According to PET-OMAD-S (machine-learned potential), MgV4GaC2 (P-6m2) has a volume of the unit cell (8 atoms) of 97.58 Å³.

At the r2SCAN level, brownmillerite Sr2In2O5 (Ima2) shows a volume of the unit cell of 561.6 Å³ and a number of atoms in the cell of 36.

According to SevenNet-l3i5 (machine-learned potential), SrAg6Sn2 (P4/mmm) (remark: doubtful: it relaxed to a cell whose proportions differ from the given one's by over 8%) has a volume of the unit cell of 204.8 Å³ and a number of formula units Z of 1.

According to PBE, ScCuSn (F-43m) has a volume of the unit cell of 243.0 Å³ and a number of formula units Z of 4.

At the r2SCAN level, La3Cu2Si3 (Cmcm) shows a volume of the unit cell of 721.9 Å³, a number of formula units Z of 4 and a volume per atom of 22.56 Å³.

At the rev-vdW-DF2 level, Bi4In4Se8TeS3 (Pm) shows a volume of the unit cell of 548.2 Å³ and a number of formula units Z of 1.

According to r2SCAN, Si2Se (Cmcm) has a volume of the unit cell (12 atoms) of 283.4 Å³ and a volume per atom of 23.62 Å³.

According to r2SCAN, BaSb (P-62m) has a volume of the unit cell of 524.9 Å³ and a number of atoms in the cell of 12.

According to HSE06, CsZnInBr2Cl4 (C2) has a volume of the unit cell (Z = 2) of 611.1 Å³.

According to PBE, B27 FeB has a volume of the unit cell (8 atoms) of 63.69 Å³.

At the r2SCAN level, full-Heusler MnFe2Si shows a volume of the unit cell (16 atoms) of 171.0 Å³.

At the PBEsol level, MoCo (P4/mmm) shows a volume of the unit cell of 25.00 Å³, a number of atoms in the cell of 2 and a volume per atom of 12.50 Å³.